First-principles data

C₇H₇N₁₃O₇ (P1̄)
functional: HSE06 hybrid DFT
computed band-gap energy: 3.32 eV